{"compound": "RbEr2Cu3Se5", "space_group": "Cmcm", "method": "r2SCAN+rVV10", "remark": "4f moments left out", "net magnetic moment per formula unit [μB]": 0.00}
{"compound": "Re2Se3Te", "space_group": "P3m1", "method": "GGA-PBE", "magnetic moment per formula unit [μB]": 0.39}
{"compound": "Ba2Ca2Zn", "space_group": "I4/mmm", "method": "r²SCAN", "magnetic moment [μB/formula unit]": 0.37}
{"compound": "HfSn", "space_group": "P213", "method": "r²SCAN", "total magnetic moment per formula unit [μB]": 0.00}
{"compound": "VCoSb", "space_group": "F-43m", "method": "r²SCAN", "net moment [μB per formula unit]": 1.00}
{"compound": "Ba3MnTc2O9", "space_group": "R3m", "method": "r2SCAN+U", "magnetic moment per formula unit [μB]": 3.0}
{"compound": "WReOs7Pd", "space_group": "Amm2", "method": "GGA-PBE", "magnetic moment per formula unit [μB]": 0.00}
{"compound": "Ba2TiMnO6", "space_group": "Fm-3m", "method": "r2SCAN+rVV10", "remark": "not the ground state", "magnetic moment [μB per formula unit]": 3.0}
{"compound": "Fe3Pt2", "space_group": "I4/mmm", "method": "GGA-PBEsol", "total spin moment [μB/formula unit]": 8.53}
{"compound": "Mg3Ir4Sn", "space_group": "Im-3m", "method": "r²SCAN", "total spin moment per formula unit [μB]": 0.00}
{"compound": "Li2HfWO6", "space_group": "R3", "method": "HSE", "total magnetic moment [μB/formula unit]": 0.00}
{"compound": "NaEuPt2Tl", "space_group": "Cc", "method": "r²SCAN", "magnetic moment [μB/formula unit]": 6.90}
{"compound": "Cu3MnInSnO6", "space_group": "C2", "method": "r2SCAN+U", "remark": "the magnetic order is undecided", "net moment [μB per formula unit]": 0.00}
{"compound": "cesium silver indium bromide", "space_group": "P-3m1", "method": "HSEsol", "net moment per formula unit [μB]": 0.00}
{"compound": "Cs3W2Si2N8", "space_group": "Pmm2", "method": "r²SCAN", "remark": "the magnetic order is undecided", "magnetic moment per formula unit [μB]": 1.00}
{"compound": "Rb3Pu3SbSe8", "space_group": "R-3m", "method": "r2SCAN+rVV10", "total spin moment [μB/formula unit]": 14.00}
{"compound": "EuCu2P4", "space_group": "Fddd", "method": "PBE+U", "remark": "another spin order may be lower", "total spin moment [μB/formula unit]": 7.01}
{"compound": "Pd5Ge", "space_group": "C2/m", "method": "r²SCAN", "total spin moment per formula unit [μB]": 0.00}
{"compound": "Fr2LiMnO4", "space_group": "Cmc21", "method": "r2SCAN+U", "magnetic moment [μB per formula unit]": 0.00}
{"compound": "scandium niobate", "space_group": "Pnc2", "method": "HSE", "net moment per formula unit [μB]": 0.00}
{"compound": "Bi2MoO6", "space_group": "Fmm2", "method": "r2SCAN+rVV10", "net magnetic moment [μB per formula unit]": 0.00}
{"compound": "Fe6Ga2N", "space_group": "Fm-3m", "method": "revTPSS", "remark": "other calculations of this phase find no net moment", "total spin moment per formula unit [μB]": 11.50}
{"compound": "Ti2AuC MAX phase", "method": "r²SCAN", "net moment per formula unit [μB]": 0.00}
{"compound": "CrPt7", "space_group": "Fm-3m", "method": "r²SCAN", "magnetic moment [μB/formula unit]": 4.22}